Computed values

When Ti6O2N in P-31m is calculated with r2SCAN, the unit cell volume (9 atoms) is 109.0 Å³ and the volume per atom is 12.11 Å³.
When the strontium tin sulfide SrSnS₃ in C2/m, monoclinic is calculated with vdW-DF-cx, the unit-cell volume (20 atoms) is 480.4 Å³.
We ran MS1 on the Ba-Cu-Zn compound Ba₂CuZn in R3m, rhombohedral and found that its unit cell volume (hexagonal axes, Z = 3) is 458.5 Å³.
When Pd2Si5GeP4 in P1 is calculated with PBEsol, the unit-cell volume is 205.7 Å³ and the number of formula units Z is 1.